Computed values

Q: What does DFT-r2SCAN give for Au4 Cd2 La1 [I4/mmm, no. 139]?
A: The electron occupation of the 4d subshell per cadmium atom is 10 and the centroid of the occupied Cd 4d PDOS (EF = 0) is -9.34 eV.

Task: estimate the r2SCAN+U result for Al1 Mo1 O9 P2 [P4/ncc, no. 130].
Answer: electron occupation of the 2p subshell per oxygen atom 5.0 and occupied O 2p band center relative to the valence band maximum -3.78 eV

Task: estimate the DFT-r2SCAN result for Au1 Ge2 La6 [Immm, no. 71].
Answer: electron occupation of the 5d subshell per lanthanum atom 2.2, centroid of the occupied La 5d PDOS (EF = 0) -1.44 eV, electron occupation of the 4f subshell per lanthanum atom 0.1, centroid of the occupied La 4f PDOS (EF = 0) -1.22 eV, electron occupation of the 5d subshell per gold atom 9.5 and centroid of the occupied Au 5d PDOS (EF = 0) -4.68 eV

Q: What does DFT-r2SCAN give for Al4 Pt2 Ru1 [R3̄m, no. 166]?
A: The electron occupation of the 4d subshell per ruthenium atom is 7.7, the centroid of the occupied Ru 4d PDOS (EF = 0) is -2.27 eV, the electron occupation of the 5d subshell per platinum atom is 9.0, the centroid of the occupied Pt 5d PDOS (EF = 0) is -4.31 eV, the electron occupation of the 3p subshell per aluminum atom is 2.1 and the centroid of the occupied Al 3p PDOS (EF = 0) is -4.08 eV.